monoclinic Pb6S5Te (P2/m); MACE-MPA-0 (machine-learned potential); cell volume (12 atoms): 343.2 Å³
monoclinic Mg2Sb2O5 (C2/c); PBE; cell volume: 669.6 Å³; number of atoms in the cell: 36